DFT results

Compound & Space group & Functional & Result \\
\hline
ZnSnP$_2$ & Pmc2$_1$, #26 & DFT (r2SCAN) & unit cell volume 180.7 Å³; number of atoms in the cell 8 \\
BaPtO3 & P63mc & DFT (r2SCAN) & unit cell volume (10 atoms) 156.5 Å³ \\